Computed values

1. hexagonal tantalum tin lead selenide Ta₃SnPb₂Se₆ [P6̄2m, #189]: GGA-PBEsol formation energy -0.68 eV per atom
2. hexagonal Zr₂Zn₂InAl intermetallic [P6̄m2, #187]: r²SCAN absorption of a small sphere in water (400 to 700 nm) 13 μm²/μm³, absorption of a small sphere in water (700 to 1350 nm) 5.1 μm²/μm³
3. orthorhombic Y₂Ga₃Al₂ intermetallic [Cmcm, #63]: r²SCAN states at the Fermi level per eV per atom of its element (Y 4d) 0.88, states at the Fermi level per eV per atom of its element (Ga 4s) 0.076, states at the Fermi level per eV per atom of its element (Ga 4p) 0.21, states at the Fermi level per eV per atom of its element (Al 3p) 0.40
4. triclinic Yb₂NCl₃ [P1̄, #2]: r²SCAN other spins edge below the valence band top 0.25 eV, other spins edge above the conduction band bottom 2.10 eV